{"formula": "USr2Cs3Se6", "sg": "C2/m, #12", "xc": "r²SCAN+rVV10", "first-neighbor distance r(U–Se) [Å]": 2.78, "first-neighbor distance r(Sr–Se) [Å]": 3.10, "first-neighbor distance r(Cs–Se) [Å]": 3.54}
{"formula": "I41md NbAs(001) on Ia-3 AgSbF6(100)", "xc": "r²SCAN+rVV10", "minimum distance across the interface d_min [Å]": 2.00}
{"formula": "Be2HgCsF8", "sg": "C2/m, #12", "xc": "DFT-r2SCAN", "TN [K]": 0.68, "mean-field critical temperature [K]": 6.0, "θCW [K]": -5.7, "spin wave (SW) bandwidth WSW [meV]": 3.2, "maximum magnon velocity v_max [km s⁻¹]": 2.6}
{"formula": "AlAcSrS4", "sg": "P21/m, #11", "xc": "r²SCAN+rVV10", "absolute value of the nuclear quadrupole coupling constant of aluminum [MHz]": 2.66, "highest nuclear quadrupole resonance frequency of aluminum [MHz]": 0.769, "Vzz at the Ac nucleus [×10²¹ V/m²]": -22.6, "EFG asymmetry parameter η at the Ac site": 0.68}